tetragonal Ir5Zn2GaAl2 in P4/mmm, partner: Cu(111) by a learned potential, on a structure that it relaxed and DFT didn't → interfacial work of adhesion to (111)-oriented copper, with both relaxation and energies from an ML potential rather than DFT 4.23 J m-2, ratio of work of adhesion to work of cohesion for the interface with Cu(111) (relaxed and evaluated with a machine-learning interatomic potential, without DFT relaxation) 1.18